At the r2SCAN level, RbNa2NpO5 [Immm] shows an average Bader volume of Rb of 25.9 Å3, an average Bader volume of Na of 9.1 Å3, an average Bader volume of Np of 13.0 Å3 and an average Bader volume of O of 17.2 Å3.
At the r2SCAN level, TaRhAuZn [P4mm] shows an average Bader volume of Ta of 14.0 Å3, an average Bader volume of Rh of 16.9 Å3, an average Bader volume of Au of 19.7 Å3 and an average Bader volume of Zn of 11.2 Å3.
According to r2SCAN, Mg5Rh2Zn5 [C2/m] has an average Bader volume of Mg of 6.5 Å3, an average Bader volume of Rh of 26.2 Å3 and an average Bader volume of Zn of 23.0 Å3.
At the r2SCAN level, Cr2NiIr2 [C2/m] shows an average Bader volume of Cr of 9.6 Å3, an average Bader volume of Ni of 11.0 Å3 and an average Bader volume of Ir of 17.3 Å3.